First-principles data

crystal  space group  theory  result
Al2B4P3N3  C2  r2SCAN  volume of the unit cell 251.0 Å³; number of formula units Z 2
AlScO3  R3c  SevenNet-l3i5+D3(BJ) (machine-learned potential)  cell volume V (hexagonal axes, Z = 6) 294.9 Å³
MgAl2O4 spinel  Fd-3m  LDA  unit cell volume (Z = 8) 519.5 Å³; volume per atom 9.277 Å³
HgSbS3  Cmc21  rVV10  volume of the conventional unit cell (Z = 4) 490.1 Å³
Zn2CdSTe2  C222  HSE06  volume of the unit cell (12 atoms) 298.4 Å³
WSnS4  R3m  r2SCAN+D3(BJ)  unit cell volume (hexagonal axes, 18 atoms) 362.8 Å³; volume per atom 20.16 Å³
Gd2Ba3P4S16  Pbcn  LDA  cell volume (100 atoms) 2323 Å³
AlBe2O2N  P-3m1  r2SCAN  conventional cell volume 45.18 Å³; number of formula units Z 1
PdIrY2C  P4/mmm  HSE06  cell volume (5 atoms) 94.20 Å³
Sc2W3O12  R3  r2SCAN  unit cell volume (hexagonal axes, Z = 3) 1024 Å³
BaCaF4  P4/mmm  PET-MAD-S 1.6 (machine-learned potential)  unit-cell volume 98.88 Å³; number of formula units Z 1
antiperovskite RhMn3N  -  r2SCAN  unit-cell volume (5 atoms) 60.55 Å³
TlCsCl3  Fm-3m  PBEsol  cell volume V 1343 Å³; number of atoms in the cell 40
elpasolite Cs2NaLaCl6  Fm-3m  r2SCAN  cell volume 1330 Å³; number of formula units Z 4; volume per atom 33.25 Å³
BiPbAsS5  P-1  HSE06  unit cell volume (Z = 2) 426.2 Å³
Ta3WSi2  Fmm2  PET-OMAD-S (machine-learned potential)  unit cell volume (Z = 4) 369.4 Å³